| formula | space group | theory | volume of the conventional unit cell [Å³] | number of formula units Z |
|---|---|---|---|---|
| NaSbTe2 | C2/m | DFT (PBEsol) | 246.8 | 2 |